Calculated properties

compound, symmetry, theory, result
Ru3Zn2Sn, P-3m1, GGA-PBEsol, volume of the unit cell (Z = 1) 85.64 Å³; volume per atom 14.27 Å³
NaLiMoO4, I-4, PET-OMat-S (machine-learned potential), volume of the unit cell 232.5 Å³; number of formula units Z 2
ScNbB3, Cmcm, r²SCAN, cell volume (20 atoms) 210.4 Å³
CaMnCoGe2, P4/mmm, GGA-PBE, cell volume V 338.2 Å³; number of formula units Z 4
MgGeP2 (magnesium germanium phosphide), Pna2_1, r²SCAN, unit cell volume (Z = 4) 354.2 Å³
InAlN2, P3m1, GGA-PBEsol, volume of the conventional unit cell 154.9 Å³; number of formula units Z 3
Pd5GeP, P4/mmm, r²SCAN, cell volume V 104.2 Å³; number of formula units Z 1
Nb3In, Cmmm, PET-OMat-S (machine-learned potential), unit cell volume (8 atoms) 154.1 Å³
Li3Sr3P2Sb, P-62m, mBEEF, unit cell volume (9 atoms) 215.0 Å³; volume per atom 23.89 Å³
Pb4SSe3, R-3m, GGA-PBEsol, conventional cell volume (hexagonal axes) 664.5 Å³; number of formula units Z 3
YZrAl4, F-43m, r²SCAN, unit cell volume 451.9 Å³; number of formula units Z 4; volume per atom 18.83 Å³
NbC, P63/mmc, GGA-PBE, unit-cell volume 47.49 Å³; number of formula units Z 2
antiperovskite Ca3NBi, Pm-3m, PET-OMat-S (machine-learned potential), conventional cell volume (5 atoms) 119.0 Å³
BaCr2P2, I4/mmm, r²SCAN, cell volume V (10 atoms) 205.6 Å³
Li2CO3 (lithium carbonate), C2, r²SCAN, volume of the conventional unit cell (24 atoms) 263.0 Å³; volume per atom 10.96 Å³
Cd4SeSPo2, C2, HSE, cell volume 517.5 Å³; number of formula units Z 2; volume per atom 32.35 Å³
Sc3Ga, P6_3/mmc, r²SCAN, volume of the conventional unit cell 168.0 Å³; number of atoms in the cell 8
Zn2Sn2As3Sb, C2, HISS, volume of the unit cell (16 atoms) 423.1 Å³
Y3Pd4, R-3, r²SCAN, conventional cell volume (hexagonal axes) 864.4 Å³; number of formula units Z 6
TiMoCo6, P4/mmm, PET-OMat-S (machine-learned potential), volume of the conventional unit cell 91.49 Å³; number of atoms in the cell 8
Sc3Rh2Ag, P4/mmm, GGA-PBEsol, cell volume V (Z = 1) 103.5 Å³
Ba2CuScO4, P4/mmm, r²SCAN+U+rVV10, conventional cell volume (Z = 1) 134.4 Å³; volume per atom 16.80 Å³
Ba3AgRu2O9, P-3m1, r²SCAN, unit-cell volume (15 atoms) 210.2 Å³
Sm2Ge2O7, Fd-3m, r²SCAN+rVV10, unit cell volume (88 atoms) 1012 Å³; volume per atom 11.50 Å³